| Formula | Symmetry | Theory | Result |
|---|---|---|---|
| rhombohedral Ba3 Ge2 O9 Si1 | R-3m, No. 166 | PBEsol | unit cell volume (hexagonal axes) 567.6 Å³; number of formula units Z 3 |
| ScGaB2O6 | R-3 | PBEsol | cell volume (hexagonal axes) 277.7 Å³; number of formula units Z 3 |
| perovskite YTiO<sub>3</sub> | - | vdW-DF-cx | volume of the conventional unit cell 227.0 Å³; number of atoms in the cell 20; volume per atom 11.35 Å³ |
| zinc-blende ZnO | - | PBEsol+D3 | unit-cell volume 93.26 Å³; number of atoms in the cell 8; volume per atom 11.66 Å³ |
| tetragonal Cu4 Ga1 Y5 | P4/mmm, No. 123 | PET-MAD-S 1.6 (machine-learned potential) | unit cell volume (Z = 1) 211.5 Å³ |
| normal spinel MgIn<sub>2</sub>O<sub>4</sub> | - | PBE | cell volume (56 atoms) 740.9 Å³; volume per atom 13.23 Å³ |
| Sr3Ni4Zn4 | I-43m | r2SCAN | unit cell volume (Z = 2) 425.9 Å³ |
| rhombohedral Lu1 Rb1 Se2 | R-3m, No. 166 | PET-OMAD-S (machine-learned potential) | volume of the unit cell (hexagonal axes) 344.5 Å³; number of atoms in the cell 12 |